CuGa2AsTe2 (I-4m2) | DFT (r2SCAN) | r2SCAN ω_ln for hole doping of 0.1 per atom 9.2 meV